Simulation summary

compound, symmetry, functional, result
orthorhombic MoCu₃AsSe₃, "Pma2, #28", DFT (r2SCAN), unit-cell volume 697.0 Å³; number of atoms in the cell 32; volume per atom 21.78 Å³
monoclinic ZnCdMg₂Se₄, "Pm, #6", revPBE, unit-cell volume 220.5 Å³; number of formula units Z 1; volume per atom 27.56 Å³